r2SCAN meta-GGA run on Ca2CuSn3 [Pmm2, #25] finished: CIE 1976 lightness = 76, a* value = -5, colour coordinate b* = 2, CIELAB chroma C* = 6
r2SCAN meta-GGA run on HfTaN [P3m1, #156] finished: CIE 1976 lightness = 76, a* value = 0.00, colour coordinate b* = 3, CIELAB chroma C* = 3
r2SCAN meta-GGA run on SrNi2Al3 [Cmcm, #63] finished: CIE 1976 lightness = 74, a* value = 1, colour coordinate b* = 1, CIELAB chroma C* = 1
r2SCAN meta-GGA run on YAu5Al2 [Immm, #71] finished: CIE 1976 lightness = 84, a* value = 2, colour coordinate b* = 12, CIELAB chroma C* = 12